Simulation summary

compound, symmetry, functional, remark, result
tetragonal K2BaSiTe4, #121, r²SCAN+rVV10, -, cell volume 573.0 Å³; number of atoms in the cell 16
Ca15Eu(O2)16, Cm, r2SCAN, -, conventional cell volume 1162 Å³; number of atoms in the cell 96
monoclinic yttrium lutetium oxide YLuO3, #11, PBEsol, -, conventional cell volume (Z = 2) 127.0 Å³
FeAu7, I4/mmm, PET-OMat-S (machine-learned potential), -, cell volume (Z = 2) 278.9 Å³
BC8 Si, -, spline MEAM (force field), -, cell volume V 275.4 Å³; number of atoms in the cell 16
orthorhombic HfGeSi2O8, #21, r2SCAN, -, unit cell volume (Z = 2) 247.8 Å³
monoclinic copper manganese hafnium sulfide Cu2MnHfS4, #15, r²SCAN+rVV10, -, volume of the unit cell 571.2 Å³; number of atoms in the cell 32; volume per atom 17.85 Å³
orthorhombic Nb-Pt compound NbPt2, #71, SOGGA, -, unit cell volume 92.15 Å³; number of atoms in the cell 6
cubic Li-La-Al compound Li2LaAl, #225, PBE, -, conventional cell volume 340.6 Å³; number of atoms in the cell 16; volume per atom 21.29 Å³
rhombohedral U-Sn compound USn, #166, PBEsol, -, "unit-cell volume (hexagonal axes, Z = 3) 136.0 Å³"
monoclinic barium tin phosphide Ba3Sn2P4, #15, r²SCAN+rVV10, -, unit-cell volume 1143 Å³; number of formula units Z 4
hexagonal lutetium indium oxide LuInO3, #185, r2SCAN, -, volume of the conventional unit cell (30 atoms) 405.9 Å³
CsPbBr2Cl, P4/mmm, LDA, -, cell volume (5 atoms) 185.5 Å³; volume per atom 37.09 Å³
monoclinic Bi3InO5Te, #7, r²SCAN+rVV10, -, unit-cell volume (Z = 2) 359.8 Å³
monoclinic Si4Ge3C, #6, PBEsol, -, unit cell volume (Z = 1) 146.7 Å³
trigonal gallium aluminum antimonide Ga2AlSb3, #156, PBEsol+D3(BJ), -, conventional cell volume 167.2 Å³; number of atoms in the cell 6
K3AcBr6, P21/c, r²SCAN+rVV10, -, volume of the conventional unit cell 748.0 Å³; number of atoms in the cell 20
Al4NSb3, Cmmm, LDA, doubtful: it relaxed to a cell whose proportions differ from the given one's by over 8%, volume of the unit cell (16 atoms) 297.0 Å³
cubic titanium indium antimonide Ti6InSb, #200, r2SCAN, -, unit cell volume (8 atoms) 146.0 Å³
CrB-type ScSi, #63, r2SCAN, -, volume of the conventional unit cell (8 atoms) 144.7 Å³
rhombohedral NiMnSSe, #160, PBEsol, -, conventional cell volume (hexagonal axes) 175.9 Å³; number of formula units Z 3; volume per atom 14.66 Å³
cubic Ca6BiSiN2, #225, r2SCAN, -, unit-cell volume (Z = 4) 902.8 Å³
tetragonal Sr-Zn-In compound Sr4ZnIn, #123, LDA, -, unit cell volume (6 atoms) 201.1 Å³
AlB2As3, P63mc, r2SCAN, -, cell volume V 199.3 Å³; number of formula units Z 2